Computed values

r²SCAN gives CaYSi4 (P-3m1) a cell volume V (6 atoms) of 121.2 Å³.

r²SCAN gives V3Fe4Sn (I4/mmm) a cell volume V of 215.4 Å³ and a number of atoms in the cell of 16.

HSE06 predicts that L12 VPd3 (remark: doubtful) has a cell volume V (Z = 1) of 59.90 Å³.

r²SCAN gives potassium chromium sulfide (K3Cr11S18) (C2/m, no. 12) a cell volume V of 1209 Å³ and a number of atoms in the cell of 64.

r²SCAN predicts that copper magnesium oxide (Cu2MgO4) (Imma, no. 74) has a cell volume V of 279.2 Å³, a number of formula units Z of 4 and a volume per atom of 9.970 Å³.

r²SCAN predicts that manganese nickel carbide (Mn3NiC) (Pm-3m, no. 221) has a cell volume V of 58.95 Å³ and a number of formula units Z of 1.

r2SCAN0 predicts that barium lanthanum zirconium oxide (Ba8LaZr7O24) (Pm-3m, no. 221) has a cell volume V of 606.0 Å³, a number of formula units Z of 1 and a volume per atom of 15.15 Å³.

r²SCAN gives Hf4C3Br2 (P-3m1) a cell volume V (Z = 1) of 150.0 Å³.